At the DFT (r2SCAN) level, La2Ni3OsSi4 (space group P-4m2, no. 115) shows an E above hull of 0.0 meV/atom, an atomization energy per atom of 5.64 eV/atom, a N(EF) of 0.37 per eV per atom, a Sommerfeld constant without mass enhancement of 8.8 mJ/(mol K²), a mass density of 7.65 g/cm³ and an E_form (SOC) of -0.776 eV/atom.
According to DFT (r2SCAN), Sc4GaC2Bi (space group P-6m2, no. 187) has an E above hull of 26 meV/atom, an atomization energy per atom of 5.27 eV/atom, a N(EF) of 0.25 per eV per atom, a Sommerfeld constant without mass enhancement of 4.80 mJ/(mol K²), a mass density of 5.56 g/cm³ and an E_form (SOC) of -0.701 eV/atom.